Calculated properties

## CaAgP (Pnma)
r2SCAN meta-GGA results
average energy of the polar longitudinal-optic modes: 34 meV

## Cu2MgTiS4 (I-42m)
r2SCAN meta-GGA results
average energy of the polar longitudinal-optic modes: 46 meV

## CaTiN2 (Pmmn)
r2SCAN meta-GGA results
average energy of the polar longitudinal-optic modes: 66 meV

## Nd2O2S (P-3m1)
r2SCAN meta-GGA results
average energy of the polar longitudinal-optic modes: 56 meV

## rocksaline MgMoN2
r2SCAN meta-GGA results
average energy of the polar longitudinal-optic modes: 67 meV

## SrAg2SnSe2S2 (C2)
r²SCAN+rVV10 and r²SCAN results
average energy of the polar longitudinal-optic modes: 19 meV

## chalcopyrite CuBS2
r2SCAN meta-GGA results
average energy of the polar longitudinal-optic modes: 68 meV

## MgBe2As2 (P-3m1)
r2SCAN meta-GGA results
average energy of the polar longitudinal-optic modes: 41 meV

## AuScO3 (Cmmm)
r2SCAN meta-GGA results
average energy of the polar longitudinal-optic modes: 54 meV

## SrMg2Al2N4 (Cm)
r2SCAN meta-GGA results
average energy of the polar longitudinal-optic modes: 61 meV

## Ag2CdSiSe2S2 (Fmm2)
r2SCAN meta-GGA results
average energy of the polar longitudinal-optic modes: 26 meV

## TlTbS2 (R-3m)
r²SCAN+rVV10 and r²SCAN results
average energy of the polar longitudinal-optic modes: 28 meV

## Sr5SnS6 (C2/m)
r²SCAN+rVV10 and r²SCAN results
average energy of the polar longitudinal-optic modes: 28 meV

## AuPS2 (Pm)
r²SCAN+rVV10 and r²SCAN results
average energy of the polar longitudinal-optic modes: 42 meV

## CuInZrSe2S (Cmcm)
r2SCAN meta-GGA results
average energy of the polar longitudinal-optic modes: 20 meV

## La2Hf2O5S2 (I4/mmm)
r2SCAN meta-GGA results
average energy of the polar longitudinal-optic modes: 62 meV